Simulation summary

r2SCAN+rVV10 predicts that C2H4N6O4 (P-1) has a mean Bader charge (C) of 0.92 e, a mean Bader charge (H) of 0.50 e, a mean Bader charge (O) of -0.47 e and a mean Bader charge (N) of -0.33 e.

r2SCAN+rVV10 predicts that CsCu2NbTe4 (Pna21) has a mean Bader charge (Cs) of 0.79 e, a mean Bader charge (Cu) of 0.14 e, a mean Bader charge (Nb) of 1.31 e and a mean Bader charge (Te) of -0.59 e.

r2SCAN gives Ag4Ga8La (I4/mmm) a mean Bader charge (La) of 1.44 e, a mean Bader charge (Ag) of -0.34 e and a mean Bader charge (Ga) of -0.01 e.

r2SCAN gives Co3Lu2Si5 (C2/c) a mean Bader charge (Lu) of 1.64 e, a mean Bader charge (Co) of -0.85 e and a mean Bader charge (Si) of -0.15 e.

r2SCAN predicts that PdF2 (Pa-3) has a mean Bader charge (Pd) of 1.33 e and a mean Bader charge (F) of -0.67 e.

r2SCAN gives chalcopyrite AlGaN2 a mean Bader charge (Ga) of 1.63 e, a mean Bader charge (Al) of 2.48 e and a mean Bader charge (N) of -2.05 e.

r2SCAN+U predicts that CoCu2GdO7Ra2 (Pmmm) has a mean Bader charge (Ra) of 1.60 e, a mean Bader charge (Gd) of 2.16 e, a mean Bader charge (Cu) of 1.09 e, a mean Bader charge (Co) of 1.33 e and a mean Bader charge (O) of -1.27 e.

r2SCAN+U+rVV10 gives AgBr8CsFe2 (P-3) a mean Bader charge (Cs) of 0.87 e, a mean Bader charge (Ag) of 0.57 e, a mean Bader charge (Fe) of 1.40 e and a mean Bader charge (Br) of -0.53 e.

r2SCAN gives AgK2 (P6/mmm) a mean Bader charge (K) of 0.64 e and a mean Bader charge (Ag) of -1.29 e.

r2SCAN gives CsAlTiO4 (Imm2) a mean Bader charge (Cs) of 0.88 e, a mean Bader charge (Al) of 2.57 e, a mean Bader charge (Ti) of 2.26 e and a mean Bader charge (O) of -1.43 e.

r2SCAN+rVV10 gives C8H16Cl2N4O2 (P21) a mean Bader charge (C) of 0.42 e, a mean Bader charge (H) of 0.20 e, a mean Bader charge (O) of -1.13 e, a mean Bader charge (N) of -0.68 e and a mean Bader charge (Cl) of -0.76 e.

r2SCAN gives HfGa2 (Cmmm) a mean Bader charge (Hf) of 1.24 e and a mean Bader charge (Ga) of -0.62 e.